ordered In₀.₇₅Al₀.₂₅P₀.₂₅As₀.₇₅ (Pmm2, orthorhombic) / DFT (PBEsol) / lowest optical phonon at the zone centre (negative if imaginary) 44.85 cm⁻¹
Sb₃Se₂ (R3̄m, rhombohedral), -3.6% (0001) biaxial strain / SevenNet-l3i5 (machine-learned potential) / lowest optical phonon at the zone centre (negative if imaginary) 28.87 cm⁻¹